First-principles data

- brookite TiO2, H interstitial, in the growth limit that most favours this defect: r2SCAN with HSE06 band edges (remark: further charges may be stable) ΔH_f (E_F = E_VBM + E_g/2) -0.32 eV
- HgCd3Se4 (mercury cadmium selenide) (P-43m, #215), Cd-site In, in the growth limit that most favours this defect: r2SCAN+rVV10 with HSE06 band edges ΔH_f (E_F = E_VBM + E_g/2) -0.44 eV
- ScF3 (Pm-3m), O on F's site, in the growth that favours it most: r2SCAN with HSE06 band edges ΔH_f (E_F = E_VBM + E_g/2) 1.85 eV
- InAl3N4 (indium aluminum nitride) (Cm, #8), In-site Er, host decomposition products as atomic reservoirs: r2SCAN with HSE06 band edges ΔH_f (E_F = E_VBM + E_g/2) 1.24 eV
- MgS (F-43m), P on S's site, in the growth that favours it most: r2SCAN with HSE06 band edges ΔH_f (E_F = E_VBM + E_g/2) 1.63 eV
- Na2Li(NH2)3 (P42/m), interstitial Na, in equilibrium with the phases into which the crystal would decompose: r2SCAN with HSE06 band edges ΔH_f (E_F = E_VBM + E_g/2) -0.34 eV
- monoclinic InSe, Se-site S, in the growth limit that most favours this defect: r2SCAN+rVV10 with HSE06 band edges ΔH_f (E_F = E_VBM + E_g/2) 0.09 eV
- BeGeP2 (I-42d), Sb on Ge's site, in the growth that favours it most: r2SCAN with HSE06 band edges (remark: further charges may be stable) ΔH_f (E_F = E_VBM + E_g/2) 1.24 eV
- DyPS4 (I41/acd), Mg on Dy's site, site 8a at 0 0.25 0.38, in the growth that favours it most: r2SCAN with HSE06 band edges ΔH_f (E_F = E_VBM + E_g/2) 0.56 eV
- SrSnS3 (strontium tin sulfide) (Pnma, #62), S-site N, growth environment most conducive to this defect, lattice site 4c (0.47, 0.25, 0.1): r2SCAN with HSE06 band edges ΔH_f (E_F = E_VBM + E_g/2) 3.16 eV
- ScVO4 (scandium vanadium oxide) (Cmcm, #63), Sc-site Mg, in the growth limit that most favours this defect: r2SCAN with HSE06 band edges ΔH_f (E_F = E_VBM + E_g/2) 0.64 eV
- Cd3Se2S (Cc, #9), H interstitial, in the growth limit that most favours this defect: r2SCAN+rVV10 with HSE06 band edges (remark: further charges may be stable) ΔH_f (E_F = E_VBM + E_g/2) 1.29 eV